First-principles data

When N on S's site in Rb6InP3S14 [C2/c] (site 8f at 0.13 0.39 0.24, in the growth that favours it most) is calculated with r2SCAN+rVV10 with HSE06 band edges, the formation energy with Fermi level at valence band top (charge +1) is 1.69 eV, the formation energy with Fermi level at valence band top (charge 0) is 2.06 eV and the formation energy with Fermi level at valence band top (charge -1) is 3.59 eV.
We ran DFT (r2SCAN) on Zn3In2O6 [R3m] and found that its energy of formation is -1.6 eV/atom.